Task: estimate the PBE result for BiLaTe₃ (space group Cmcm).
Answer: unit-cell volume 730.6 Å³ and number of formula units Z 4

Task: estimate the HSE06+D3 result for SiTe₂ (space group Ibam).
Answer: unit-cell volume (Z = 4) 437.6 Å³